[r2SCAN] cubic perovskite TaKO3: volume of the conventional unit cell (Z = 1) = 63.55 Å³
[r2SCAN+U] monoclinic NiCu8Sr7O16 in Cm: volume of the conventional unit cell = 826.2 Å³, number of formula units Z = 2, volume per atom = 12.91 Å³
[PBEsol] CaVAsO6 in Cm: volume of the conventional unit cell (18 atoms) = 260.3 Å³, volume per atom = 14.46 Å³
[HSE06] LiAgAt2 in P3m1: volume of the conventional unit cell = 151.5 Å³, number of atoms in the cell = 4
[r2SCAN] NbReO6 in C2/m: volume of the conventional unit cell = 520.6 Å³, number of formula units Z = 4
[r2SCAN] monoclinic MoNb2Ti3 in C2/m: volume of the conventional unit cell (12 atoms) = 204.7 Å³
[HSE06+D3] trigonal PoS2 in P-3m1: volume of the conventional unit cell (Z = 1) = 73.44 Å³
[r2SCAN] tetragonal Rh4LaB4 in P4_2/n: volume of the conventional unit cell = 230.4 Å³, number of formula units Z = 2, volume per atom = 12.80 Å³
[EAM (force field)] orthorhombic Al3NiFe4 in Cmmm: volume of the conventional unit cell = 207.4 Å³, number of atoms in the cell = 16, volume per atom = 12.96 Å³
[rigid-ion Morse (force field)] ZrGeO4 in I41/a: volume of the conventional unit cell (24 atoms) = 252.8 Å³, volume per atom = 10.54 Å³
[MACE-MPA-0 (machine-learned potential)] monoclinic Ni4Ru3CoSi4 in Pm: volume of the conventional unit cell (Z = 1) = 140.9 Å³, volume per atom = 11.74 Å³
[r2SCAN+rVV10] trigonal TlGeS in P-3m1: volume of the conventional unit cell = 164.5 Å³, number of formula units Z = 2, volume per atom = 27.42 Å³
[r2SCAN] cubic ScZr3 in Pm-3m: volume of the conventional unit cell = 93.86 Å³, number of atoms in the cell = 4, volume per atom = 23.46 Å³
[PET-OMat-S (machine-learned potential)] monoclinic Sn2Cd2Ni3 in C2/m: volume of the conventional unit cell = 253.4 Å³, number of atoms in the cell = 14
[r2SCAN+rVV10] Cu5O8 in F-43m (remark: doubtful): volume of the conventional unit cell (52 atoms) = 537.7 Å³
[r2SCAN] Cu2ZnHfTe4 in I-4: volume of the conventional unit cell (Z = 2) = 456.8 Å³, volume per atom = 28.55 Å³
[r2SCAN] orthorhombic AuLaOSe in Cmme: volume of the conventional unit cell (16 atoms) = 332.3 Å³, volume per atom = 20.77 Å³
[PBEsol] orthorhombic CoZrGe in Pnma: volume of the conventional unit cell = 180.4 Å³, number of atoms in the cell = 12
[GFN1-xTB (tight binding)] rhombohedral ordered AlP0.5As0.5 in R3m: volume of the conventional unit cell (hexagonal axes) = 257.3 Å³, number of atoms in the cell = 12
[OFR2] hexagonal InB2 in P6/mmm: volume of the conventional unit cell = 35.73 Å³, number of atoms in the cell = 3, volume per atom = 11.91 Å³
[rev-vdW-DF2] SbAsTe2S in R3m: volume of the conventional unit cell (hexagonal axes) = 416.4 Å³, number of atoms in the cell = 15
[r2SCAN] KNaSr2Ti2Ta2N8 in P4/nmm: volume of the conventional unit cell (32 atoms) = 488.6 Å³
[rev-vdW-DF2] rhombohedral Pd2Te3 in R-3m: volume of the conventional unit cell (hexagonal axes, 30 atoms) = 714.9 Å³, volume per atom = 23.83 Å³
[r2SCAN+rVV10] trigonal In2Cd3S6 in P3m1: volume of the conventional unit cell (11 atoms) = 268.3 Å³
[PBE+D3(BJ)] cubic Ru3Pd in Pm-3m: volume of the conventional unit cell = 54.91 Å³, number of atoms in the cell = 4, volume per atom = 13.73 Å³
[r2SCAN] Ti4C2SeS in P-6m2: volume of the conventional unit cell = 103.5 Å³, number of formula units Z = 1, volume per atom = 12.94 Å³
[PBE] hexagonal HfAlN2F in P-6m2: volume of the conventional unit cell = 58.95 Å³, number of formula units Z = 1
[r2SCAN] cubic RhRb3H6 in Fm-3m: volume of the conventional unit cell = 657.1 Å³, number of atoms in the cell = 40
[r2SCAN+U] triclinic Mn8Ca3SrO16 in P1: volume of the conventional unit cell = 308.8 Å³, number of formula units Z = 1, volume per atom = 11.03 Å³
[r2SCAN] monoclinic Tc2NaCs3O8 in C2/m: volume of the conventional unit cell = 565.9 Å³, number of formula units Z = 2, volume per atom = 20.21 Å³
[r2SCAN+rVV10] hexagonal Mn2Gd2Cl in P6_3/mmc: volume of the conventional unit cell (Z = 2) = 222.0 Å³
[r2SCAN+rVV10] Sc4SiTe3 in R-3m: volume of the conventional unit cell (hexagonal axes) = 577.9 Å³, number of formula units Z = 3